Computed values

At the r²SCAN level, NNaZn [#198] shows a volume of the unit cell (Z = 4) of 157.6 Å³.